{"formula": "InGa₃P₂Sb₂", "sg": "Cm", "xc": "SevenNet-0 (machine-learned potential)", "cell volume V [Å³]": 422.5, "number of formula units Z": 2}
{"formula": "NaZnCoH₆", "sg": "P312", "xc": "DFT (PBEsol)", "conventional cell volume [Å³]": 81.10, "number of formula units Z": 1, "volume per atom [Å³]": 9.011}
{"formula": "AgAl", "sg": "P3m1", "xc": "PET-OMat-S (machine-learned potential)", "cell volume V [Å³]": 135.8, "number of formula units Z": 4}
{"formula": "MnAl₂", "sg": "P4/mmm", "xc": "DFT (PBEsol)", "cell volume (Z = 1) [Å³]": 46.72}
{"formula": "antifluorite diberyllium boride", "xc": "r2SCAN+rVV10", "unit cell volume [Å³]": 95.40, "number of formula units Z": 4}
{"formula": "Cd₄Hg₂SSe₅", "sg": "P1", "xc": "Stillinger-Weber (force field)", "volume of the conventional unit cell (12 atoms) [Å³]": 328.0}
{"formula": "Nb₆HgAl", "sg": "P4/nmm", "xc": "r2SCAN meta-GGA", "unit cell volume (48 atoms) [Å³]": 882.2, "volume per atom [Å³]": 18.38}
{"formula": "Sc₄ZnIn₃", "sg": "P4/mmm", "xc": "r2SCAN meta-GGA", "unit cell volume (8 atoms) [Å³]": 170.8}
{"formula": "KNO3", "sg": "R3m", "xc": "r2SCAN meta-GGA", "volume of the conventional unit cell (hexagonal axes, Z = 3) [Å³]": 224.0}
{"formula": "ZnMoN2", "sg": "P63mc", "xc": "DFT-LDA", "volume of the unit cell [Å³]": 80.99, "number of formula units Z": 2, "volume per atom [Å³]": 10.12}
{"formula": "LuZr2Te6", "sg": "P-31m", "xc": "DFT (PBE)", "cell volume V (9 atoms) [Å³]": 294.0, "volume per atom [Å³]": 32.67}
{"formula": "Co₃PtNi₂", "sg": "I4₁/amd", "xc": "r2SCAN meta-GGA", "unit cell volume (Z = 4) [Å³]": 277.8}
{"formula": "Hf2GeSiO8", "sg": "C2/m", "xc": "SevenNet-0 (machine-learned potential)", "unit cell volume [Å³]": 257.7, "number of formula units Z": 2}
{"formula": "MnNiV₂O₇", "sg": "C2", "xc": "MACE-MPA-0 (machine-learned potential)", "remark": "not the ground state", "cell volume (Z = 2) [Å³]": 281.4, "volume per atom [Å³]": 12.79}
{"formula": "Cu5Zn3Al3", "sg": "P3m1", "xc": "r2SCAN meta-GGA", "unit cell volume [Å³]": 147.5, "number of formula units Z": 1}
{"formula": "Sc₅Sb₄Se", "sg": "I4/m", "xc": "HSEsol", "volume of the unit cell [Å³]": 470.8, "number of formula units Z": 2}
{"formula": "RuIr3", "sg": "I4/mmm", "xc": "r2SCAN meta-GGA", "cell volume (8 atoms) [Å³]": 112.1, "volume per atom [Å³]": 14.01}
{"formula": "HfMoSi", "sg": "Pnma", "xc": "DFT (PBE)", "conventional cell volume [Å³]": 199.5, "number of atoms in the cell": 12, "volume per atom [Å³]": 16.62}
{"formula": "Cd₂SnSiO₆", "sg": "R3", "xc": "DFT (PBEsol)", "cell volume (hexagonal axes) [Å³]": 350.4, "number of formula units Z": 3}
{"formula": "Ba3TaTi2O9", "sg": "P4/mmm", "xc": "DFT (PBEsol)", "unit cell volume (15 atoms) [Å³]": 194.1, "volume per atom [Å³]": 12.94}
{"formula": "Ca2OsH6", "sg": "Fm-3m", "xc": "DFT (PBE)", "volume of the unit cell [Å³]": 379.5, "number of formula units Z": 4}
{"formula": "Nb₂SnSSe₅", "sg": "P3m1", "xc": "r2SCAN+D3(BJ)", "unit cell volume [Å³]": 205.8, "number of formula units Z": 1}
{"formula": "In₄AlN₅", "sg": "R3m", "xc": "AM05", "unit cell volume (hexagonal axes) [Å³]": 434.7, "number of formula units Z": 3}
{"formula": "Ta3Nb3AsP5", "sg": "Cm", "xc": "PET-MAD-S 1.6 (machine-learned potential)", "unit-cell volume (Z = 2) [Å³]": 386.6, "volume per atom [Å³]": 16.11}
{"formula": "Ag₂CdSnSSe₃", "sg": "Aem2", "xc": "r2SCAN meta-GGA", "unit-cell volume [Å³]": 873.1, "number of formula units Z": 4}
{"formula": "Pr₂B₄O₈ICl", "sg": "P1", "xc": "r2SCAN+rVV10", "volume of the conventional unit cell [Å³]": 454.1, "number of formula units Z": 2}
{"formula": "MnFe₃Co₄", "sg": "Im-3m", "xc": "r2SCAN meta-GGA", "unit cell volume [Å³]": 184.0, "number of formula units Z": 2, "volume per atom [Å³]": 11.50}
{"formula": "La₃Zn₂Ga₂", "sg": "C2/m", "xc": "DFT (PBEsol)", "unit cell volume [Å³]": 333.5, "number of atoms in the cell": 14}
{"formula": "Rb₂PtS₂", "sg": "Immm", "xc": "r2SCAN meta-GGA", "unit cell volume (Z = 2) [Å³]": 264.3, "volume per atom [Å³]": 26.43}
{"formula": "Ge₂Si", "sg": "Cmcm", "xc": "DFT (PBE)", "volume of the conventional unit cell (24 atoms) [Å³]": 543.4}
{"formula": "TmAu₂", "sg": "I4/mmm", "xc": "HSE06 hybrid DFT", "unit cell volume (6 atoms) [Å³]": 120.5}
{"formula": "HfTiGeSiO8", "sg": "Pm", "xc": "DFT (PBEsol)", "cell volume [Å³]": 119.9, "number of formula units Z": 1}